Calculated properties

PBEsol+DMFT predicts that TiTaSb (space group I4/mmm) has an electronic specific heat coefficient Cel/T of 4.983 mJ/(mol K²).

r2SCAN+rVV10 predicts that Sn2SbSe4 (space group Fdd2) has an E_hull of 85 meV per atom, a crystal binding energy relative to isolated atoms of 3.25 eV atom⁻¹, a DOS(EF) of 0.24 per eV per atom, an unrenormalized Sommerfeld coefficient γ0 of 3.92 mJ/(mol K²), a density of 5.70 g cm⁻³ and a heat of formation with spin-orbit effects included of -0.310 eV atom⁻¹.

r2SCAN meta-GGA predicts that MgAlB4 (space group Immm) has an E_hull of 29 meV per atom, a crystal binding energy relative to isolated atoms of 5.16 eV atom⁻¹, a DOS(EF) of 0.12 per eV per atom, an unrenormalized Sommerfeld coefficient γ0 of 1.68 mJ/(mol K²) and a density of 2.95 g cm⁻³.

r2SCAN meta-GGA gives CrPd15Zn4 (space group P4/mmm) an E_hull of 35 meV per atom, a crystal binding energy relative to isolated atoms of 3.83 eV atom⁻¹, a DOS(EF) of 1.03 per eV per atom, an unrenormalized Sommerfeld coefficient γ0 of 48.6 mJ/(mol K²) and a density of 10.89 g cm⁻³.

PBEsol+DMFT predicts that cubic intermetallic HfMnIrSn (space group F-43m, no. 216) has an electronic specific heat coefficient Cel/T of 1.080 mJ/(mol K²).

PBEsol+DMFT gives tetragonal intermetallic Co2IrNi3Ga2 (space group P-4m2, no. 115) (biaxial ε∥ = +0.75%, (001) plane) an electronic specific heat coefficient Cel/T of 99.68 mJ/(mol K²).

r2SCAN meta-GGA gives orthorhombic intermetallic Nd2Zn5Pb (space group Cmcm, no. 63) (remark: 4f levels left out) an E_hull of 3 meV per atom, a DOS(EF) of 0.39 per eV per atom, an unrenormalized Sommerfeld coefficient γ0 of 7.36 mJ/(mol K²), a density of 8.16 g cm⁻³ and a heat of formation with spin-orbit effects included of -0.464 eV atom⁻¹.

PBEsol+DMFT gives Zr8CuRuRh2 (space group I4/mmm) an electronic specific heat coefficient Cel/T of 19.85 mJ/(mol K²).

r2SCAN meta-GGA gives tetragonal intermetallic Co4RuGa5 (space group P4/mmm, no. 123) an E_hull of 34 meV per atom, a crystal binding energy relative to isolated atoms of 4.15 eV atom⁻¹, a DOS(EF) of 0.26 per eV per atom, an unrenormalized Sommerfeld coefficient γ0 of 6.0 mJ/(mol K²) and a density of 9.41 g cm⁻³.

r2SCAN meta-GGA predicts that orthorhombic intermetallic YSc5Rh6 (space group Cmmm, no. 65) has an E_hull of 21 meV per atom, a crystal binding energy relative to isolated atoms of 5.76 eV atom⁻¹, a DOS(EF) of 0.30 per eV per atom, an unrenormalized Sommerfeld coefficient γ0 of 8.5 mJ/(mol K²) and a density of 7.53 g cm⁻³.

r2SCAN+rVV10 predicts that amorphous Nb54Ta37Hf9 oxide (remark: a learned potential made the glass) has a phonon contribution to the entropy at 300 K of 2.39 k_B per atom and a zero-point energy (ZPE) of 71.4 meV per atom.

r2SCAN meta-GGA predicts that orthorhombic yttrium germanide (Y2Ge) (space group Cmcm, no. 63) has an E_hull of 77 meV per atom, a crystal binding energy relative to isolated atoms of 4.79 eV atom⁻¹, a DOS(EF) of 0.27 per eV per atom, an unrenormalized Sommerfeld coefficient γ0 of 1.89 mJ/(mol K²) and a density of 5.21 g cm⁻³.

r2SCAN meta-GGA predicts that orthorhombic intermetallic V5Ga (space group Cmmm, no. 65) has an E_hull of 74 meV per atom, a crystal binding energy relative to isolated atoms of 4.48 eV atom⁻¹, a DOS(EF) of 0.90 per eV per atom, an unrenormalized Sommerfeld coefficient γ0 of 12.72 mJ/(mol K²) and a density of 6.54 g cm⁻³.

r2SCAN meta-GGA gives CoNi2Zn (space group Cmmm) an E_hull of 69 meV per atom, a crystal binding energy relative to isolated atoms of 3.95 eV atom⁻¹, a DOS(EF) of 0.66 per eV per atom, an unrenormalized Sommerfeld coefficient γ0 of 6.24 mJ/(mol K²) and a density of 8.97 g cm⁻³.

PBEsol+DMFT predicts that Co2Cu4AgPt (space group Pmm2) has an electronic specific heat coefficient Cel/T of 92.00 mJ/(mol K²).

r2SCAN meta-GGA predicts that Zr3Al3C (space group Fd-3m) has an E_hull of 79 meV per atom, a crystal binding energy relative to isolated atoms of 5.70 eV atom⁻¹, a DOS(EF) of 0.76 per eV per atom, an unrenormalized Sommerfeld coefficient γ0 of 12.53 mJ/(mol K²) and a density of 5.12 g cm⁻³.

PBEsol+DMFT gives a (100) thin film of intermetallic Mg2Ru2Sn (slab thickness of about 10 Å, indexed in the ordered cell, Mg atoms nearest the surface replaced with Cd) an electronic specific heat coefficient Cel/T of 20.565 mJ/(mol K²).

r2SCAN, harmonic, at constant volume predicts that stannite Cu2ZnSiTe4 (space group I-42m) has a harmonic vibrational heat capacity at 298 K calculated with r2SCAN of 189.6 J/(mol K).

r2SCAN+rVV10 gives monoclinic hafnium vanadium sulfide (Hf3VS8) (space group C2/m, no. 12) an E_hull of 67 meV per atom, a crystal binding energy relative to isolated atoms of 5.69 eV atom⁻¹, a DOS(EF) of 0.07 per eV per atom, an unrenormalized Sommerfeld coefficient γ0 of 2.0 mJ/(mol K²), a density of 5.34 g cm⁻³ and a heat of formation with spin-orbit effects included of -1.555 eV atom⁻¹.

r2SCAN meta-GGA gives trigonal cesium sodium thallium fluoride (Cs3NaTl2F9) (space group P-3m1, no. 164) an E_hull of 56 meV per atom, a crystal binding energy relative to isolated atoms of 3.57 eV atom⁻¹, a DOS(EF) of 0.11 per eV per atom, an unrenormalized Sommerfeld coefficient γ0 of 3.9 mJ/(mol K²), a density of 5.84 g cm⁻³ and a heat of formation with spin-orbit effects included of -2.535 eV atom⁻¹.

DFT (PBEsol) gives hexagonal LuTe (lutetium monotelluride) (space group P-6m2, no. 187) a min. optical phonon freq. at Γ (imag. as negative) of 141.1 1/cm, an αV/3 (300 K) of 11.44 ppm/°C, a basal-plane linear expansion coefficient α⊥ at 300 K of 11.18 ppm/°C, a CTE ∥ c at 300 K of 11.94 ppm/°C, a Grüneisen γ(300 K) of 1.506 and an isobaric heat capacity Cp at T = 300 K of 50.84 J/(mol K).

r2SCAN meta-GGA predicts that TiV2Rh9 (space group P4/mmm) has an E_hull of 0.0 meV per atom, a crystal binding energy relative to isolated atoms of 5.76 eV atom⁻¹, a DOS(EF) of 0.55 per eV per atom, an unrenormalized Sommerfeld coefficient γ0 of 15.7 mJ/(mol K²) and a density of 10.94 g cm⁻³.

Experimentally, Ti3Al (P63/mmc) has a linear thermal expansion coefficient of 12 10⁻⁶/K (296 to 1273 K). r2SCAN meta-GGA predicts that orthorhombic Ti3Al (trititanium aluminide) (space group Pmmn, no. 59) has a min. optical phonon freq. at Γ (imag. as negative) of 131.3 1/cm, an αV/3 (300 K) of 7.638 ppm/°C, a Grüneisen γ(300 K) of 1.220, an isobaric heat capacity Cp at T = 300 K of 93.24 J/(mol K) and a S at 298.15 K of 103.80 J/(mol K).

r2SCAN meta-GGA gives tetragonal strontium magnesium palladium antimonide (Sr2MgPd4Sb3) (space group P-4m2, no. 115) an E_hull of 2 meV per atom, a crystal binding energy relative to isolated atoms of 3.79 eV atom⁻¹, a DOS(EF) of 0.42 per eV per atom, an unrenormalized Sommerfeld coefficient γ0 of 9.9 mJ/(mol K²), a density of 7.21 g cm⁻³ and a heat of formation with spin-orbit effects included of -0.856 eV atom⁻¹.